First-principles data

With SevenNet-0 (machine-learned potential), we obtain for DyTi₂Co₂ (space group #139) (remark: doubtful: it relaxed to a cell whose proportions differ from the given one's by over 8%) a K0 of 129 GPa. Calculations on Ba₃CaTe₄ (space group #13) with r2SCAN+rVV10 yield a K0 of 34 GPa. With DFT-r2SCAN, we obtain for Sc₄As₃Se (space group #65) a K0 of 92 GPa. With r2SCAN+U, we obtain for Ca₃NiMnO₆ (space group #167) a K0 of 134 GPa. Calculations on Sc₃AlSe₃S₃ (space group #146) with MACE-MPA-0 (machine-learned potential) yield a K0 of 72 GPa. With DFT-r2SCAN, we obtain for ThV₂O₇·2H₂O (space group #2) a K0 of 56 GPa. With DFT-r2SCAN, we obtain for HfAg₄ (space group #87) a K0 of 122 GPa. Calculations on Zn₂TeSe (space group #160) with r2SCAN+rVV10 yield a K0 of 58 GPa.